{"compound": "C3 Ge1 Si4", "space_group": "Pm", "method": "r²SCAN", "volume of the conventional unit cell [Å³]": 100.4, "number of atoms in the cell": 8, "volume per atom [Å³]": 12.55}
{"compound": "ordered Cd₀.₇₅Zn₀.₂₅Se₀.₇₅Te₀.₂₅", "space_group": "Cm", "method": "GGA-PBEsol", "cell volume (16 atoms) [Å³]": 448.2}
{"compound": "Al2 Sc1 Y1", "space_group": "P4/mmm", "method": "vdW-DF-cx", "unit cell volume [Å³]": 84.13, "number of atoms in the cell": 4}
{"compound": "In8P7Sb", "space_group": "P-4m2", "method": "LDA", "unit cell volume [Å³]": 414.1, "number of atoms in the cell": 16}
{"compound": "As1 Bi2 Cl1 Y2", "space_group": "P3m1", "method": "r2SCAN+D3(BJ)", "cell volume (Z = 2) [Å³]": 357.7}
{"compound": "Be1 Hg2 Se1 Te3 Zn1", "space_group": "Pm", "method": "r²SCAN", "unit-cell volume [Å³]": 228.2, "number of atoms in the cell": 8, "volume per atom [Å³]": 28.53}
{"compound": "Bi1 O4 Sc1", "space_group": "I4₁md", "method": "r²SCAN", "volume of the conventional unit cell [Å³]": 311.0, "number of formula units Z": 4}
{"compound": "cubic AlN", "space_group": "F-43m", "method": "PET-OMAD-S (machine-learned potential)", "volume of the unit cell (8 atoms) [Å³]": 83.97, "volume per atom [Å³]": 10.50}
{"compound": "F6 Mn1 Rb2 Sr1", "space_group": "Fm-3m", "method": "r2SCAN+U", "unit cell volume (40 atoms) [Å³]": 715.2, "volume per atom [Å³]": 17.88}
{"compound": "Hg3(AsO4)2", "space_group": "P21/c", "method": "r2SCAN+rVV10", "unit cell volume (Z = 4) [Å³]": 748.8}
{"compound": "Cd7 Se3 Te4", "space_group": "R3m", "method": "Stillinger-Weber (force field)", "conventional cell volume (hexagonal axes, Z = 3) [Å³]": 1310}
{"compound": "NbV2", "space_group": "Fd-3m", "method": "r2SCAN+rVV10", "conventional cell volume (24 atoms) [Å³]": 360.0, "volume per atom [Å³]": 15.00}
{"compound": "Ru1 Sc2 Tl1", "space_group": "P4/mmm", "method": "r2SCAN+rVV10", "volume of the unit cell (Z = 1) [Å³]": 77.60, "volume per atom [Å³]": 19.40}
{"compound": "Al1 Cu1", "space_group": "P-1", "method": "EAM (force field)", "unit-cell volume [Å³]": 134.4, "number of atoms in the cell": 10}
{"compound": "Li2 O6 Te1 W1", "space_group": "P2₁/c", "method": "optB86b-vdW", "unit cell volume [Å³]": 485.6, "number of atoms in the cell": 40, "volume per atom [Å³]": 12.14}
{"compound": "Bi1 S1 Sb1 Te2", "space_group": "Cm", "method": "GGA-PBEsol", "unit cell volume [Å³]": 593.3, "number of atoms in the cell": 20}